compound, functional, remark, result, lab value
cubic GaAs(110)/cubic BP(110) heterointerface, r²SCAN+rVV10 with HSE06 band edges, -, valence offset (film less substrate) 0.02 eV; conduction offset (film less substrate) -0.63 eV, -
P63/mmc CuScO2(10-10) on P21/m PbTi3O7(001), r²SCAN+rVV10 with HSE06 band edges, -, valence offset (film less substrate) 0.873 eV; conduction offset (film less substrate) 1.24 eV, -
cubic CdTe(100)/trigonal Te(10-10) heterointerface, r²SCAN+rVV10, this method missed its lab check, valence offset (film less substrate) -0.08 eV; conduction offset (film less substrate) 0.69 eV, "the interface of Te with CdTe: valence band offset = 0.27 eV (in size, UPS)"
hexagonal Si3N4(10-10)/rhombohedral Ba3As2O8(01-12) heterointerface, r²SCAN+rVV10 with HSE06 band edges, -, valence offset (film less substrate) 1.76 eV; conduction offset (film less substrate) 1.29 eV, -
P42/nmc ZrO2(001) on Fd-3m ZnGa2O4(100), r²SCAN+rVV10 with HSE06 band edges, -, valence offset (film less substrate) 0.03 eV; conduction offset (film less substrate) 1.30 eV, -
SnSe(100) (Pnma)/orthorhombic OsP2(010) heterointerface, r²SCAN+rVV10 with HSE06 band edges, -, valence offset (film less substrate) 0.392 eV; conduction offset (film less substrate) -0.00247 eV, -
"tetragonal HgCdTe2(100) [zincblende (110)]/cubic CdTe(110) heterointerface, coincidence cell 2", r²SCAN+rVV10 with HSE06 band edges, -, valence offset (film less substrate) 0.218 eV; conduction offset (film less substrate) -0.641 eV, -
HfO2(100) (Pca21)/tetragonal ZrO2(001) heterointerface, r²SCAN+rVV10 with HSE06 band edges, -, valence offset (film less substrate) 0.25 eV; conduction offset (film less substrate) 0.59 eV, -
Pbca ZnSb(100) on I-4 ZnIn2Se4(001), r²SCAN+rVV10 with HSE06 band edges, -, valence offset (film less substrate) 1.14 eV; conduction offset (film less substrate) -0.0101 eV, -
tetragonal CaGeN2(110)/cubic PbTe(111) heterointerface, r²SCAN+rVV10 with HSE06 band edges, -, valence offset (film less substrate) -1.23 eV, -
tetragonal Cu2WS4(001)/trigonal CaSb2O6(10-12) heterointerface, r²SCAN+rVV10 with HSE06 band edges, -, valence offset (film less substrate) 1.75 eV; conduction offset (film less substrate) -0.754 eV, -
cubic ZnTe(110)/cubic MgS(100) heterointerface, r²SCAN+rVV10 with HSE06 band edges, -, valence offset (film less substrate) 0.50 eV; conduction offset (film less substrate) -1.30 eV, -
cubic K2PdCl6(111)/cubic BaTe(100) heterointerface, r²SCAN+rVV10 with HSE06 band edges, -, valence offset (film less substrate) -1.48 eV; conduction offset (film less substrate) -1.38 eV, -
P4/nmm LaOCl(001) on R-3m TlSbTe2(10-14), r²SCAN+rVV10 with HSE06 band edges, -, valence offset (film less substrate) -3.70 eV; conduction offset (film less substrate) 1.79 eV, -
Pnma Bi2S3(100) on F-43m ZnSe(110), r²SCAN+rVV10 with HSE06 band edges, -, valence offset (film less substrate) -0.664 eV; conduction offset (film less substrate) -1.38 eV, -
tetragonal SeO2(100)/orthorhombic SrCO3(100) heterointerface, r²SCAN+rVV10 with HSE06 band edges, -, valence offset (film less substrate) -1.10 eV; conduction offset (film less substrate) -2.48 eV, -